Calculated properties

r2SCAN run on Al2Na2K3RbH12 (space group Pn-3m, #224) finished: enthalpy of formation = -0.34 eV per atom
r2SCAN+SOC run on C16H11Cl4CsO6 (space group P-1, #2), free carriers (electrons) finished: maximum PF/τ at 300 K = 5.3 ×10¹⁰ W/(m K² s), maximum PF/τ at 600 K = 7.9 ×10¹⁰ W/(m K² s), maximum PF/τ at 900 K = 7.5 ×10¹⁰ W/(m K² s)
HSE06+SOC run on spinel MgSc2Se4 (space group Fd-3m), electrons finished: max. power factor/τ (Seebeck magnitude ≥ 100 μV/K, T = 300 K) = 2.6 ×10¹⁰ W/(m K² s), max. power factor/τ (Seebeck magnitude ≥ 100 μV/K, T = 600 K) = 12 ×10¹⁰ W/(m K² s)
r2SCAN+U run on potassium strontium hexanitrocuprate(II) (space group Fmmm, #69) finished: enthalpy of formation = -0.93 eV per atom
r2SCAN+rVV10 with HSE06 band edges run on cesium thiocyanate (space group Pnma, #62), hydrogen in an interstitial position finished: number of unpaired electrons (q = +1) = 0.00, number of unpaired electrons (q = 0) = 1, number of unpaired electrons (q = -1) = 0.00
r2SCAN+U run on Mn2MgF6 (space group P42/mnm, #136) finished: avg. on-site spring constant k of Mg = 185 N/m, avg. on-site spring constant k of Mn = 168 N/m, avg. on-site spring constant k of F = 104 N/m
r2SCAN run on La4PtAg3 (space group Pmm2) finished: Ag 4d orbital occupancy per atom = 9.7, E_F-referenced center of mass of the occupied Ag 4d partial DOS = -5.31 eV
PBEsol run on Al2TiSr3O9 (space group P-3m1, #164), +1% (0001) biaxial strain, out-of-plane dimension fixed finished: lowest optical phonon frequency at Γ (imaginary shown as negative) = 121.4 1/cm